Simulation summary

r2SCAN+U run on cadmium manganite [I41/amd, no. 141], for T = 300 K finished: lattice thermal conductivity within one 100 nm grain (a) = 7.8 W/(m K), lattice thermal conductivity within one 100 nm grain (b) = 7.8 W/(m K), lattice thermal conductivity within one 100 nm grain (c) = 3.3 W/(m K)
r2SCAN+rVV10 run on Ca3SSe2 [P-3m1, no. 164], for T = 300 K finished: lattice thermal conductivity within one 100 nm grain (a) = 6.8 W/(m K), lattice thermal conductivity within one 100 nm grain (b) = 6.8 W/(m K), lattice thermal conductivity within one 100 nm grain (c) = 5.1 W/(m K)
r2SCAN+U run on La3MoO6 [R-3], at 300 K finished: lattice thermal conductivity within one 100 nm grain (a) = 4.2 W/(m K), lattice thermal conductivity within one 100 nm grain (b) = 4.2 W/(m K), lattice thermal conductivity within one 100 nm grain (c) = 2.9 W/(m K)
r2SCAN+U run on γs-lithium iron silicate, for T = 600 K finished: lattice thermal conductivity within one 100 nm grain (a) = 3.7 W/(m K), lattice thermal conductivity within one 100 nm grain (b) = 2.7 W/(m K), lattice thermal conductivity within one 100 nm grain (c) = 2.5 W/(m K)
r2SCAN run on BiO3Y [R3c, no. 161], for T = 300 K finished: lattice thermal conductivity within one 100 nm grain (a) = 2.5 W/(m K), lattice thermal conductivity within one 100 nm grain (b) = 2.5 W/(m K), lattice thermal conductivity within one 100 nm grain (c) = 2.4 W/(m K)
r2SCAN+U run on olivine-type CoMgO4Si, for T = 600 K finished: lattice thermal conductivity within one 100 nm grain (a) = 2.1 W/(m K), lattice thermal conductivity within one 100 nm grain (b) = 3.6 W/(m K), lattice thermal conductivity within one 100 nm grain (c) = 3.7 W/(m K)
r2SCAN run on YGeF7 [P21/c], at 600 K finished: lattice thermal conductivity within one 100 nm grain (a) = 1.6 W/(m K), lattice thermal conductivity within one 100 nm grain (b) = 1.6 W/(m K), lattice thermal conductivity within one 100 nm grain (c) = 1.7 W/(m K)
r2SCAN run on monoclinic silicon pyrophosphate [P21/c, no. 14], for T = 300 K finished: lattice thermal conductivity within one 100 nm grain (a) = 8.2 W/(m K), lattice thermal conductivity within one 100 nm grain (b) = 4.8 W/(m K), lattice thermal conductivity within one 100 nm grain (c) = 7.1 W/(m K)
r2SCAN run on magnesium cobalt hydride [P4/nmm, no. 129], for T = 300 K finished: lattice thermal conductivity within one 100 nm grain (a) = 6.9 W/(m K), lattice thermal conductivity within one 100 nm grain (b) = 6.9 W/(m K), lattice thermal conductivity within one 100 nm grain (c) = 5.9 W/(m K)
r2SCAN+rVV10 run on In4GeSb2Te [I-42m], at 300 K finished: lattice thermal conductivity within one 100 nm grain (a) = 3.0 W/(m K), lattice thermal conductivity within one 100 nm grain (b) = 3.0 W/(m K), lattice thermal conductivity within one 100 nm grain (c) = 2.6 W/(m K)
r2SCAN run on CrMgN2 [P63/mmc, no. 194], for T = 600 K finished: lattice thermal conductivity within one 100 nm grain (a) = 21 W/(m K), lattice thermal conductivity within one 100 nm grain (b) = 21 W/(m K), lattice thermal conductivity within one 100 nm grain (c) = 11 W/(m K)
r2SCAN run on silver plumbite [C2/c, no. 15], for T = 300 K finished: lattice thermal conductivity within one 100 nm grain (a) = 2.0 W/(m K), lattice thermal conductivity within one 100 nm grain (b) = 1.3 W/(m K), lattice thermal conductivity within one 100 nm grain (c) = 2.0 W/(m K)
r2SCAN+rVV10 run on Cl2ORu [Immm, no. 71], for T = 600 K (remark: These force constants put the top of the spectrum at 860 cm⁻¹, where frozen waves give 912, so the fit is doubtful) finished: lattice thermal conductivity within one 100 nm grain (a) = 16 W/(m K), lattice thermal conductivity within one 100 nm grain (b) = 26 W/(m K), lattice thermal conductivity within one 100 nm grain (c) = 0.71 W/(m K)
r2SCAN run on BiO7Y3 [Cmcm, no. 63], for T = 300 K finished: lattice thermal conductivity within one 100 nm grain (a) = 2.0 W/(m K), lattice thermal conductivity within one 100 nm grain (b) = 1.7 W/(m K), lattice thermal conductivity within one 100 nm grain (c) = 2.4 W/(m K)
r2SCAN+U run on NiO3Pd [R-3, no. 148], for T = 300 K finished: lattice thermal conductivity within one 100 nm grain (a) = 14 W/(m K), lattice thermal conductivity within one 100 nm grain (b) = 14 W/(m K), lattice thermal conductivity within one 100 nm grain (c) = 9.9 W/(m K)
r2SCAN run on SrYAgSe2S [Cmcm], at 600 K finished: lattice thermal conductivity within one 100 nm grain (a) = 0.98 W/(m K), lattice thermal conductivity within one 100 nm grain (b) = 0.46 W/(m K), lattice thermal conductivity within one 100 nm grain (c) = 0.65 W/(m K)
r2SCAN+U+rVV10 run on CrF8In2Ti [P-1, no. 2], for T = 300 K finished: lattice thermal conductivity within one 100 nm grain (a) = 1.6 W/(m K), lattice thermal conductivity within one 100 nm grain (b) = 0.93 W/(m K), lattice thermal conductivity within one 100 nm grain (c) = 1.9 W/(m K)
r2SCAN+rVV10 run on TlBa3US6 [R-3c], at 300 K finished: lattice thermal conductivity within one 100 nm grain (a) = 0.81 W/(m K), lattice thermal conductivity within one 100 nm grain (b) = 0.81 W/(m K), lattice thermal conductivity within one 100 nm grain (c) = 0.92 W/(m K)
r2SCAN+U run on columbite-type NiV2O6 [Pbcn], at 600 K finished: lattice thermal conductivity within one 100 nm grain (a) = 2.6 W/(m K), lattice thermal conductivity within one 100 nm grain (b) = 2.5 W/(m K), lattice thermal conductivity within one 100 nm grain (c) = 3.9 W/(m K)
r2SCAN run on BaF4Pd [I4/mcm, no. 140], for T = 300 K finished: lattice thermal conductivity within one 100 nm grain (a) = 1.7 W/(m K), lattice thermal conductivity within one 100 nm grain (b) = 1.7 W/(m K), lattice thermal conductivity within one 100 nm grain (c) = 2.3 W/(m K)
r2SCAN run on As3Cd2PSi2 [C2, no. 5], for T = 600 K finished: lattice thermal conductivity within one 100 nm grain (a) = 1.6 W/(m K), lattice thermal conductivity within one 100 nm grain (b) = 1.8 W/(m K), lattice thermal conductivity within one 100 nm grain (c) = 1.8 W/(m K)
r2SCAN run on Nb21S8 [I4/m, no. 87], for T = 600 K (remark: metallic, and in good metals electrons carry most of the heat; the lattice part leaves out scattering by electrons, so may be too high) finished: lattice thermal conductivity within one 100 nm grain (a) = 1.8 W/(m K), lattice thermal conductivity within one 100 nm grain (b) = 1.8 W/(m K), lattice thermal conductivity within one 100 nm grain (c) = 5.7 W/(m K)
r2SCAN run on CdCu2S2Se2Sn [Fmm2, no. 42], for T = 300 K finished: lattice thermal conductivity within one 100 nm grain (a) = 2.2 W/(m K), lattice thermal conductivity within one 100 nm grain (b) = 2.3 W/(m K), lattice thermal conductivity within one 100 nm grain (c) = 1.6 W/(m K)
r2SCAN run on IrO6RuSr [P312, no. 149], for T = 300 K finished: lattice thermal conductivity within one 100 nm grain (a) = 5.1 W/(m K), lattice thermal conductivity within one 100 nm grain (b) = 5.1 W/(m K), lattice thermal conductivity within one 100 nm grain (c) = 2.3 W/(m K)